When cubic NiLaSb [F-43m] is calculated with r²SCAN, the one-dimensional rms displacement of La atoms at 298 K is 0.081 angstrom, the one-dimensional rms displacement of Ni atoms at 298 K is 0.129 angstrom and the one-dimensional rms displacement of Sb atoms at 298 K is 0.084 angstrom.

When orthorhombic Mn₃K₂Te₄ [Ibam] is calculated with r2SCAN+rVV10, the one-dimensional rms displacement of K atoms at 298 K is 0.180 angstrom, the one-dimensional rms displacement of Mn atoms at 298 K is 0.136 angstrom and the one-dimensional rms displacement of Te atoms at 298 K is 0.138 angstrom.

When monoclinic VSrHTeO₆ [P2₁/c] is calculated with r²SCAN, the one-dimensional rms displacement of Sr atoms at 298 K is 0.102 angstrom, the one-dimensional rms displacement of V atoms at 298 K is 0.092 angstrom, the one-dimensional rms displacement of H atoms at 298 K is 0.165 angstrom, the one-dimensional rms displacement of Te atoms at 298 K is 0.098 angstrom and the one-dimensional rms displacement of O atoms at 298 K is 0.123 angstrom.

We ran r2SCAN+rVV10 on triclinic YPSe₃S [P-1] and found that its one-dimensional rms displacement of Y atoms at 298 K is 0.123 angstrom, its one-dimensional rms displacement of P atoms at 298 K is 0.114 angstrom, its one-dimensional rms displacement of Se atoms at 298 K is 0.130 angstrom and its one-dimensional rms displacement of S atoms at 298 K is 0.124 angstrom.

When triclinic Ni₂P₂Se₃S₃ [P1] is calculated with r2SCAN+rVV10, the one-dimensional rms displacement of Ni atoms at 298 K is 0.100 angstrom, the one-dimensional rms displacement of P atoms at 298 K is 0.087 angstrom, the one-dimensional rms displacement of Se atoms at 298 K is 0.096 angstrom and the one-dimensional rms displacement of S atoms at 298 K is 0.097 angstrom.

When rhombohedral InScMn₂O₆ [R3] is calculated with r2SCAN+U, the one-dimensional rms displacement of Mn atoms at 298 K is 0.064 angstrom, the one-dimensional rms displacement of Sc atoms at 298 K is 0.066 angstrom, the one-dimensional rms displacement of In atoms at 298 K is 0.065 angstrom and the one-dimensional rms displacement of O atoms at 298 K is 0.075 angstrom.

When monoclinic Ba₂SiSe₂S₂ [P2₁/m] is calculated with r2SCAN+rVV10, the one-dimensional rms displacement of Ba atoms at 298 K is 0.128 angstrom, the one-dimensional rms displacement of Si atoms at 298 K is 0.108 angstrom, the one-dimensional rms displacement of Se atoms at 298 K is 0.121 angstrom and the one-dimensional rms displacement of S atoms at 298 K is 0.143 angstrom.

We ran r2SCAN+rVV10 on Hg2As3Br [C2/c] and found that its one-dimensional rms displacement of Hg atoms at 298 K is 0.142 angstrom, its one-dimensional rms displacement of As atoms at 298 K is 0.107 angstrom and its one-dimensional rms displacement of Br atoms at 298 K is 0.146 angstrom.

We ran r²SCAN on IrBiP [P21/c] and found that its one-dimensional rms displacement of Ir atoms at 298 K is 0.054 angstrom, its one-dimensional rms displacement of Bi atoms at 298 K is 0.062 angstrom and its one-dimensional rms displacement of P atoms at 298 K is 0.063 angstrom.

When FeAu3O6 [C2/m] is calculated with r2SCAN+U, the one-dimensional rms displacement of Fe atoms at 298 K is 0.073 angstrom, the one-dimensional rms displacement of Au atoms at 298 K is 0.067 angstrom and the one-dimensional rms displacement of O atoms at 298 K is 0.092 angstrom.

When orthorhombic BiAsSe [Pnma] is calculated with r2SCAN+rVV10, the one-dimensional rms displacement of Bi atoms at 298 K is 0.115 angstrom, the one-dimensional rms displacement of As atoms at 298 K is 0.111 angstrom and the one-dimensional rms displacement of Se atoms at 298 K is 0.109 angstrom.

We ran r²SCAN on BaRu(AsO4)2 [P-3] and found that its one-dimensional rms displacement of Ba atoms at 298 K is 0.117 angstrom, its one-dimensional rms displacement of Ru atoms at 298 K is 0.077 angstrom, its one-dimensional rms displacement of As atoms at 298 K is 0.085 angstrom and its one-dimensional rms displacement of O atoms at 298 K is 0.124 angstrom.